Computed values

With r2SCAN+rVV10, we obtain for Sr2ZnBi5 in I4mm an elastic constant C11 of 42.8 GPa, an elastic constant C12 of 12.9 GPa, an elastic constant C13 of 20.6 GPa, an elastic constant C33 of 45.9 GPa, an elastic constant C44 of 17.4 GPa and an elastic constant C66 of 5.5 GPa.
Calculations on VMo₅Ge₂ in No. 115 with r2SCAN meta-GGA yield an elastic constant C11 of 456 GPa, an elastic constant C12 of 138 GPa, an elastic constant C13 of 142 GPa, an elastic constant C33 of 450 GPa, an elastic constant C44 of 116 GPa and an elastic constant C66 of 111 GPa.
With r2SCAN meta-GGA, we obtain for Sc₄PtAu₂Zn in No. 166 an elastic constant C11 of 177 GPa, an elastic constant C12 of 90.3 GPa, an elastic constant C13 of 71.9 GPa, an elastic constant C33 of 185 GPa, an elastic constant C44 of 36.2 GPa and an elastic constant C14 of -9.3 GPa.
With r2SCAN meta-GGA, we obtain for Zr₅Mn₄Rh in No. 123 an elastic constant C11 of 135 GPa, an elastic constant C12 of 70.6 GPa, an elastic constant C13 of 78.5 GPa, an elastic constant C33 of 102 GPa, an elastic constant C44 of 47.9 GPa and an elastic constant C66 of 33.9 GPa.
With r2SCAN meta-GGA, we obtain for YCoGe in No. 62 an elastic constant C11 of 183 GPa, an elastic constant C12 of 36.5 GPa, an elastic constant C13 of 57.4 GPa, an elastic constant C22 of 204 GPa, an elastic constant C23 of 70.9 GPa and an elastic constant C33 of 132 GPa.
Calculations on MnAsO₄ in No. 14 with r2SCAN+U yield an elastic constant C11 of 128 GPa, an elastic constant C12 of 68.5 GPa, an elastic constant C13 of 38.5 GPa, an elastic constant C22 of 196 GPa, an elastic constant C23 of 52.4 GPa and an elastic constant C33 of 114 GPa.
With r2SCAN meta-GGA, we obtain for SrAu₂Ge₂ in No. 129 an elastic constant C11 of 115 GPa, an elastic constant C12 of 48.6 GPa, an elastic constant C13 of 71.3 GPa, an elastic constant C33 of 121 GPa, an elastic constant C44 of 20.0 GPa and an elastic constant C66 of 22.2 GPa.
With r2SCAN meta-GGA, we obtain for TaVSi₂As₂ in No. 99 an elastic constant C11 of 310 GPa, an elastic constant C12 of 92.8 GPa, an elastic constant C13 of 79.0 GPa, an elastic constant C33 of 338 GPa, an elastic constant C44 of 95.3 GPa and an elastic constant C66 of 151 GPa.
Calculations on Ir2AgGa2 in P4/mbm with r2SCAN meta-GGA yield an elastic constant C11 of 247 GPa, an elastic constant C12 of 192 GPa, an elastic constant C13 of 136 GPa, an elastic constant C33 of 318 GPa, an elastic constant C44 of 61.1 GPa and an elastic constant C66 of 47.0 GPa.
With r2SCAN meta-GGA, we obtain for Eu2Pb in Pnma an elastic constant C44 of 16.6 GPa, an elastic constant C55 of 21.3 GPa and an elastic constant C66 of 25.3 GPa.
Calculations on BaCoP in P4/nmm with r2SCAN+rVV10 yield an elastic constant C11 of 112 GPa, an elastic constant C12 of -1.1 GPa, an elastic constant C13 of 16.4 GPa, an elastic constant C33 of 42.9 GPa, an elastic constant C44 of 4.6 GPa and an elastic constant C66 of 47.6 GPa.
Calculations on ternary skutterudite Rh₂Ge₃Se₃ with r2SCAN meta-GGA yield an elastic constant C11 of 199 GPa, an elastic constant C12 of 62.4 GPa, an elastic constant C13 of 68.9 GPa, an elastic constant C33 of 195 GPa, an elastic constant C44 of 71.7 GPa and an elastic constant C14 of 6.4 GPa.